ordered In0.5Ga0.5Se0.5S0.5 (P63mc)
functional: HSE06+D3
computed least direct gap: 1.73 eV
computed band gap with spin-orbit coupling: 1.72 eV
density: 5.01 g/cm³
energy above competing phases: 43 meV/atom

Ba3Sr3As4P2 (P-62m)
functional: r2SCAN+rVV10
gap slope with pressure: 6.7 meV/GPa
computed gap slope with log volume: -0.28 eV
computed least direct gap slope with log volume: 0.56 eV
hydrostatic bulk modulus: 42.4 GPa

ordered Cs0.5Rb0.5AuO2 (Amm2)
functional: DFT (r2SCAN)
lowest optical phonon at the zone centre (negative if imaginary): 53.03 cm⁻¹

BaGd2Se3 (P-3m1)
functional: hybrid DFT (HSE06)
remark: not the ground state
density of states within about 0.2 eV of the Fermi level: 0.338 states/eV per atom
spin polarisation near the Fermi level: 11.43 %
largest spin moment on one atom: 6.960 μB

ThZr2GeO8 (C2)
functional: DFT (r2SCAN)
net moment: 0.00 μB per atom

Li2SiF6 (P-31m)
functional: DFT (LDA)
remark: doubtful
hole mass (harmonic mean over directions): 6.205 m_e

SnAlLiS4 (I-4)
functional: r2SCAN+rVV10
net moment: 0.00 μB per atom

ZrLiSe2 (P-3m1)
functional: DFT (r2SCAN)
states at the Fermi level per eV per atom of its element (Zr 4d): 1.25
states at the Fermi level per eV per atom of its element (Se 4p): 0.12